DFT-r2SCAN predicts that Ag6Au5Ga (Immm) has an ε′(633 nm) of -17 and an ε″(633 nm) of 6.8.
DFT-r2SCAN predicts that La2IrAgIn (P21/m) has an ε′(633 nm) of 0.59 and an ε″(633 nm) of 16.
DFT-r2SCAN predicts that HfZrN2 (R-3m) has an ε′(633 nm) of -16 and an ε″(633 nm) of 2.3.
DFT-r2SCAN predicts that MgHfPdCu (F-43m) has an ε′(633 nm) of -3.9 and an ε″(633 nm) of 6.8.
r2SCAN+rVV10 predicts that AuBi2Te (R-3m) has an ε′(633 nm) of -27 and an ε″(633 nm) of 14.
DFT-r2SCAN gives Lu5In3O (I4/mcm) an ε′(633 nm) of -5.2 and an ε″(633 nm) of 18.
DFT-r2SCAN predicts that Pt3Au5 (P2/m) has an ε′(633 nm) of -12 and an ε″(633 nm) of 16.
DFT-r2SCAN gives MnHfN2 (I41/amd) an ε′(633 nm) of 4.6 and an ε″(633 nm) of 3.0.
DFT-r2SCAN predicts that ZrPdSi3 (P2/m) has an ε′(633 nm) of 4.3 and an ε″(633 nm) of 24.
DFT-r2SCAN predicts that Ti2TaMo (F-43m) has an ε′(633 nm) of -0.83 and an ε″(633 nm) of 19.
DFT-r2SCAN gives Mg8AgAl2 (Immm) an ε′(633 nm) of -28 and an ε″(633 nm) of 29.
DFT-r2SCAN predicts that Ba2SrGe6 (Immm) has an ε′(633 nm) of 12 and an ε″(633 nm) of 12.
DFT-r2SCAN gives La2NiAu3Ge4 (P-4m2) an ε′(633 nm) of -1.1 and an ε″(633 nm) of 19.
DFT-r2SCAN predicts that HfNb2Ir (F-43m) has an ε′(633 nm) of -1.4 and an ε″(633 nm) of 27.
DFT-r2SCAN predicts that Y3Ru2Ga4 (C2/m) has an ε′(633 nm) of -0.58 and an ε″(633 nm) of 18.
DFT-r2SCAN gives Ti2NbMo (F-43m) an ε′(633 nm) of -1.7 and an ε″(633 nm) of 22.
DFT-r2SCAN predicts that Hf2Ni6Al (P-3m1) has an ε′(633 nm) of -4.6 and an ε″(633 nm) of 24.
DFT-r2SCAN gives RhPd2Al3 (P4/mmm) an ε′(633 nm) of -6.5 and an ε″(633 nm) of 6.1.
DFT-r2SCAN predicts that LaPdTl (P-62m) has an ε′(633 nm) of -3.3 and an ε″(633 nm) of 19.
DFT-r2SCAN gives TaNiAu2 (P4mm) an ε′(633 nm) of -12 and an ε″(633 nm) of 19.
DFT-r2SCAN gives Ca2Rh4Sb3As (P-4m2) an ε′(633 nm) of -3.9 and an ε″(633 nm) of 9.8.
DFT-r2SCAN gives SrCa2PdPt8 (R-3m) an ε′(633 nm) of -9.9 and an ε″(633 nm) of 23.
DFT-r2SCAN gives CaNi3PtB (P6/mmm) an ε′(633 nm) of -3.1 and an ε″(633 nm) of 20.
DFT-r2SCAN predicts that Ag9In2Sn (P4/mmm) has an ε′(633 nm) of -20 and an ε″(633 nm) of 6.2.